r2SCAN+rVV10 predicts that LaOSe (space group P21/c, no. 14) has an average volume per atom of 21.7 A^3/atom. r2SCAN gives Ag2Cu2Al3 (space group I4mm) a calculated energy gap of 0.00 eV. PBE gives Er2Rh3Si (space group R-3m, no. 166) (treated as non-magnetic) a heat of formation of -0.99 eV/atom. r2SCAN predicts that CuGa2Si2As5 (space group C2, no. 5) has a magnetization M of 0.00 Bohr magnetons per atom.